Computed values

* Sc3VO6 (R-3): r2SCAN+U pressure dependence ∂νi/∂P of the highest-frequency vibration 4.7 cm-1/GPa, Grüneisen parameter of the highest-frequency mode 1.27, γ_min for phonon modes with ω ≥ 50 cm-1 -0.4, incompressibility 188 GPa
* Sr3Cu2O4Cl2 (I4/mmm): r2SCAN, with HSE06's ε∞ highest optical phonon frequency for q → 0 including the nonanalytic term 597 1/cm
* LaCu3Se3 (R-3): r2SCAN EFG Vzz (La) -1.88 ×10²¹ V/m², asymmetry parameter of the electric field gradient at La 0.00, magnitude of e²qQ/h at the La site 9.36 MHz, max. NQR freq. (La) 2.01 MHz, EFG Vzz (Cu) 0.97 ×10²¹ V/m², asymmetry parameter of the electric field gradient at Cu 0.85
* AgInTeSe (I2_12_12_1): r2SCAN+rVV10 elastic stiffness C11 56.7 GPa, elastic stiffness C12 43.1 GPa, elastic stiffness C13 42.1 GPa, elastic stiffness C22 61.0 GPa, elastic stiffness C23 44.1 GPa, elastic stiffness C33 56.9 GPa
* Y6In2O (Fm-3m): r2SCAN modulus of hydrostatic compression 64.7 GPa
* HfPbO4 (Cmmm): r2SCAN Debye temperature from elastic constants 408.5 K
* Na2CuO2 (Immm): HSE06 calculated VBM–CBM gap 2.40 eV
* VRu2Zn (P4/mmm): PBEsol room-temperature resistivity 31.3 uOhm cm
* non-crystalline Te0.53S0.38Ge0.09: r2SCAN with HSE06's shift (remark: a learned potential made the glass; this method failed a lab check: Tauc gap, between like materials) calculated optical band gap Eg from the Tauc plot 0.798 eV
* Ru2HfGa (P4/mmm): r2SCAN reflectance at 450 nm 48 %, reflectance at 550 nm 49 %, reflectance at 633 nm 46 %, reflectance at 650 nm 45 %
* Ag6AuSn (Pmm2), (010)-oriented surface: r2SCAN+rVV10 surface energy 1.13 J/m2
* KCu3O2(AsO4)2 (C2/m): r2SCAN EFG Vzz (K) -2.35 ×10²¹ V/m², asymmetry parameter of the electric field gradient at K 0.66, magnitude of e²qQ/h at the K site 3.43 MHz, max. NQR freq. (K) 1.84 MHz, EFG Vzz (As) -8.22 ×10²¹ V/m², asymmetry parameter of the electric field gradient at As 0.86
* strontium aluminosilicate (C2/c): r2SCAN elastic stiffness C11 161 GPa, elastic stiffness C12 41.6 GPa, elastic stiffness C13 71.0 GPa, elastic stiffness C22 196 GPa, elastic stiffness C23 53.4 GPa, elastic stiffness C33 136 GPa
* K2AgSbS4 (Pnn2): r2SCAN+rVV10 with HSE06 band edges (remark: only lower bounds) n-type doping limit below the CBM 1.18 eV
* CaWO4 (001)–Pt (111) interface: r2SCAN+rVV10 (remark: this method failed a lab check: a work of adhesion's change between two substrates) separation work 0.640 J/m2, work of adhesion (capped at twice the metal surface energy) 0.635 J/m2, Young contact angle θY 134 °
* C8H10CuNS (R3): r2SCAN+rVV10 occupation n_2p per C atom 2.8, normalized first moment of the occupied C 2p projected density of states about the VBM -6.12 eV, occupation n_3p per S atom 4.5, normalized first moment of the occupied S 3p projected density of states about the VBM -3.59 eV
* alpha-tungsten monocarbide: HSE06+D3 c33 1118 GPa, c44 367 GPa, c66 277 GPa [lab value: C33 = 972 GPa (single crystal), C44 = 328 GPa (single crystal)]
* ZnIr2S4 (Fd-3m), p-type carriers: HSE06 + SOC thermoelectric power (TEP) at 600 K with doping of 1e+18 per cubic centimetre 802 μV K⁻¹, thermoelectric power (TEP) at 600 K with doping of 1e+19 per cubic centimetre 604 μV K⁻¹, thermoelectric power (TEP) at 600 K with doping of 1e+20 per cubic centimetre 405 μV K⁻¹, thermoelectric power (TEP) at 600 K with doping of 1e+21 per cubic centimetre 205 μV K⁻¹
* cubic GaAs (111)B with a cubic AlAs (111)A overlayer, fit 3: r2SCAN+rVV10 with dielectric-dependent hybrid r2SCAN band edges (remark: not checked against measurements) valence band offset of AlAs with respect to GaAs -0.68 eV, conduction band offset of AlAs with respect to GaAs 0.21 eV [lab value: the interface of AlAs with GaAs: valence band offset = 0.55 eV (GaAs's edge is the higher, approximate, (001) superlattice, photoluminescence); the interface of GaAs with AlAs: conduction band offset = 0.29 eV (AlAs's edge is the higher, 300 K)]
* Hf2Nb2N3 (Imm2), constrained to the Hf2W2N3 lattice: OFR2 average DOS within approximately ±0.2 eV of the Fermi level 0.385 states/eV per atom
* Hf2CoCuGe2 (P3m1): r2SCAN mean absorption cross section per unit volume of a small sphere in water at wavelengths from 400 to 700 nm 9.6 μm² per μm³
* MnPt9Ga2 (P4/mmm): r2SCAN occupation n_4p per Ga atom 2.1, occupied Ga 4p band center relative to the Fermi level -5.01 eV
* FrCsPb2F6 (Fm-3m), -2.4% biaxial strain in the (111) plane: PBEsol (remark: without LO-TO splitting) ω_max(Γ) 428 1/cm
* Sc4MgIr2Ga (R-3m): r2SCAN compression modulus 118 GPa